DFT results

Calculations on LaB2C2 (P4/mbm, no. 127) (spin-orbit: if heavy) with anisotropic Eliashberg theory in r2SCAN yield a superconducting temperature by anisotropic Eliashberg theory in r2SCAN, with any correction for spin-orbit coupling of 0.2 K.
Calculations on BaRhIn4 (Pmma, no. 51) with anisotropic Eliashberg theory in r2SCAN yield a superconducting temperature by anisotropic Eliashberg theory in r2SCAN, with any correction for spin-orbit coupling of 0.0 K.
Calculations on Sc2ZrBC3 (P4/mmm, no. 123) (spin-orbit: if heavy) with anisotropic Eliashberg theory in r2SCAN yield a superconducting temperature by anisotropic Eliashberg theory in r2SCAN, with any correction for spin-orbit coupling of 0.0 K.